DFT results

| formula | symmetry | theory | unit cell volume (hexagonal axes, Z = 3) [Å³] |
|---|---|---|---|
| rhombohedral In2Zn15La2 | R-3m | DFT (r2SCAN) | 980.4 |